r²SCAN run on MnFeRu2 [Imm2] finished: energy above hull = 89 meV/atom, cohesive energy = 5.09 eV/atom, states at Fermi level = 0.81 per eV per atom, unenhanced Sommerfeld coefficient = 7.68 mJ/(mol K²), density = 9.87 g/cm³
r²SCAN run on Fe₁₅Mn [Pm-3m] finished: energy above hull = 25 meV/atom, cohesive energy = 4.55 eV/atom, states at Fermi level = 0.52 per eV per atom, unenhanced Sommerfeld coefficient = 19.5 mJ/(mol K²), density = 7.87 g/cm³
r²SCAN run on BiO₈WY₂ [Cmmm] finished: energy above hull = 131 meV/atom, cohesive energy = 6.07 eV/atom, states at Fermi level = 0.15 per eV per atom, unenhanced Sommerfeld coefficient = 4.3 mJ/(mol K²), density = 6.91 g/cm³, formation energy with spin-orbit coupling = -2.588 eV/atom
r²SCAN run on TiV [Pm] finished: energy above hull = 34 meV/atom, cohesive energy = 4.66 eV/atom, states at Fermi level = 0.92 per eV per atom, unenhanced Sommerfeld coefficient = 4.36 mJ/(mol K²), density = 5.15 g/cm³; vs measured: Ti0.5V0.5 (alloy, bcc, Im-3m): Sommerfeld coefficient 10.5 mJ/(mol K²)